Simulation summary

[r2SCAN] HgK₂Cl₂F₂ [Pbam]: computed minimum vertical band gap in the presence of SOC = 3.02 eV
[r2SCAN+rVV10] MoWTe₃Se [P3m1]: computed minimum vertical band gap in the presence of SOC = 0.17 eV
[r2SCAN+rVV10] BaAgRbI₄ [P2₁/m]: computed minimum vertical band gap in the presence of SOC = 3.12 eV
[r2SCAN+rVV10] MgCa₂BaTe₄ [Cmcm]: computed minimum vertical band gap in the presence of SOC = 1.91 eV
[r2SCAN+rVV10] In₄AuBiSe₈ [R3m]: computed minimum vertical band gap in the presence of SOC = 0.30 eV
[r2SCAN] Hf₂N₂S [P6₃/mmc]: computed minimum vertical band gap in the presence of SOC = 2.30 eV
[r2SCAN+rVV10] TlY2CuSe4 [Cmcm]: computed minimum vertical band gap in the presence of SOC = 1.26 eV
[r2SCAN+rVV10] BaLaAgTe3 [P21/m]: computed minimum vertical band gap in the presence of SOC = 0.95 eV
[r2SCAN+rVV10] Cs2KScSb2 [Ibam]: computed minimum vertical band gap in the presence of SOC = 1.39 eV
[r2SCAN+rVV10] KTl2SeF [P21/m]: computed minimum vertical band gap in the presence of SOC = 1.83 eV
[r2SCAN] TiNa₂Te₃O₁₂ [C2/m]: computed minimum vertical band gap in the presence of SOC = 2.65 eV
[r2SCAN+rVV10] Bi₄PaLaCa₂ [P2/m]: computed minimum vertical band gap in the presence of SOC = 0.15 eV
[r2SCAN+rVV10] Bi₂Te₂BrCl [P3m1]: computed minimum vertical band gap in the presence of SOC = 0.56 eV